* Pu2O3 in P-3m1: TM (remark: other calculations of this phase find no net moment) net magnetisation per formula unit 10.0 μB
* MnCoNi$_2$ in Pmmm: PBE net magnetisation per formula unit 0.00 μB
* monoclinic PbSeO$_4$: r2SCAN+rVV10 net magnetisation per formula unit 0.00 μB
* RuFeCoSi in F-43m: PBEsol net magnetisation per formula unit 4.56 μB
* Cs$_2$InGaTe$_4$ in I$\bar{4}$2m: r2SCAN+rVV10 net magnetisation per formula unit 0.00 μB
* MnTiF$_6$ in R$\bar{3}$: PBEsol (remark: other calculations of this phase find no net moment) net magnetisation per formula unit 5.00 μB
* Zn$_2$Mn$_3$O$_8$ in P6$_3$mc: HSE06 (remark: the magnetic order is undecided) net magnetisation per formula unit 9.00 μB
* U$_3$Si$_2$C$_2$ in I4/mmm: HLE17 net magnetisation per formula unit 7.25 μB